Calculated properties

TiNbAl6 [P4/mmm] by vdW-DF3-opt1 => V/N 15.7 Å3/atom
orthorhombic HgBeS2 [Pna21, orthorhombic], sulfur-on-mercury antisite (S_Hg) by r2SCAN with HSE06 band edges => charge-state transition level (-/2-) referenced to the VBM 1.73 eV, charge-state transition level (-/2-) under the CBM 0.85 eV
antifluorite dimagnesium carbide by DFT-r2SCAN => frequency of the most intense IR-active phonon 415 cm⁻¹, highest infrared intensity among the vibrational modes 3009 km/mol, sum of IR intensities 3009 km/mol, highest longitudinal-optic (LO) polar mode frequency 580 cm⁻¹
tetragonal Y4Au3Li [P4/mmm, tetragonal] by DFT-r2SCAN => lattice parameter a 3.629 Å, c lattice constant 14.43 Å, density 8.331 g/cm^3, average distance from each atom to its closest neighbor 3.080 Å, shortest Li–neighbor distance in the first coordination shell 3.241 Å, maximum first-shell bond length around lithium 3.629 Å
tetragonal MgNiIr2B [P4/mmm, tetragonal] by DFT-r2SCAN => unscreened free-electron (Drude) plasma energy 3.47 eV, energy of the lowest plasmon mode 16.42 eV, total solar absorptance of an opaque surface 45 %, visible light transmittance of a 10 nm film 27 %, hyperbolic bandwidth 0.00 eV, mean imaginary part of the interband dielectric function from 800 to 2500 nm 31
triclinic InAl2GaP2Sb2 [P1, triclinic] by DFT-PBEsol => hole effective mass (harmonic mean over directions) 0.176 m0, isotropic shear modulus μ (Hill approximation) 34.01 GPa, VRH Young's modulus 86.62 GPa, highest zone-center phonon frequency of the computed cell 422.9 cm⁻¹, enthalpy of mixing ΔH_mix from the C2 end members InGa3P2Sb2 and InAl3P2Sb2 2.455 meV per atom, Voigt-Reuss-Hill Poisson ratio ν_VRH 0.274
RuXeF7 [P21/c] by r2SCAN+rVV10 => energy above the ground-state hull 0.0 meV per atom, atomisation energy per atom 2.97 eV per atom, density 4.12 g/cm^3, formation energy with SOC -1.548 eV per atom [measured: density 3.78 g/cm³ (298 K)]
trigonal ZrSnSe4 [P-3m1, trigonal] by DFT-HSE06 => calculated E_gap 0.89 eV
triclinic CsBi2Br7 [P-1, triclinic] by r2SCAN shifted to the HSE06 gap+SOC => photon energy at which the direct absorption coefficient reaches 1 μm⁻¹ 2.93 eV, calculated E_onset − Eg 0.07 eV, photon energy at which the direct absorption coefficient reaches 10 μm⁻¹ 2.94 eV, α_direct at λ = 589 nm 0.00 per μm, theoretical maximum power conversion efficiency of a 0.5 μm thick solar cell from direct absorption 5.3 %
YIn(BO3)2 [R-3] by r2SCAN shifted to the HSE06 gap => static index of refraction (electronic only) 1.77, optical dielectric constant 3.12, n(589 nm) 1.79, Δn (long-wavelength limit) 0.063, birefringence value (Δn) at λ = 589 nm 0.067, Abbe number (νd) 59
R-3m RbErO2(10-14) on I41/amd TiO2(101) by r2SCAN+rVV10 => interface separation energy 0.88 J/m^2, minimum interfacial distance 1.77 Å, interfacial dipole shift -2.08 eV
hexagonal Y3RhIr2In3 [P-62m, hexagonal] by DFT-r2SCAN => CIELAB lightness L* 74, a* 0.00, color parameter b* -6, CIELAB chroma C* 6
MgNi2Ge [P63/mmc] by DFT-r2SCAN => average volume of magnesium atoms by Bader partitioning 5.6 Å³, average volume of nickel atoms by Bader partitioning 15.8 Å³, average volume of germanium atoms by Bader partitioning 17.6 Å³
tetragonal ScNb2 [I4/mmm, tetragonal] by DFT-r2SCAN => electron occupation of the 3d subshell per scandium atom 1.7, barycentre of the filled part of the Sc 3d band referenced to the Fermi energy -1.37 eV, electron occupation of the 4d subshell per niobium atom 4.4, barycentre of the filled part of the Nb 4d band referenced to the Fermi energy -1.59 eV
monoclinic ZnAl2VO6 [C2/c, monoclinic] by r2SCAN+U and HSE06 => highest longitudinal-optic (LO) polar mode frequency 980 cm⁻¹
tetragonal La2NiPd4Sb3 [P-4m2, tetragonal] by DFT-r2SCAN => electric field gradient Vzz at La -0.19 ×10²¹ V/m², η of the EFG at La 0.16, La quadrupolar coupling magnitude 0.927 MHz, highest ν_NQR(La) 0.198 MHz, electric field gradient Vzz at Ni -2.53 ×10²¹ V/m², η of the EFG at Ni 0.00